Calculated properties

[r²SCAN+rVV10 with HSE06 band edges] tetragonal MnIr(110) deposited on tetragonal WO₃(001) (remark: this method failed a lab check: a barrier's change between two metals on one substrate): n-type SBH = -0.864 eV, p-type SBH = 2.53 eV
[DFT-HSE06] 3C-silicon carbide (F4̄3m), silicon-site vanadium (remark: shallow levels aren't counted): highest stable charge state = 1 e, lower limit of the stable charge-state range = -1 e